With r²SCAN+rVV10, we obtain for MgMoB4 (P6/mmm) a volume of the conventional unit cell (6 atoms) of 54.12 Å³.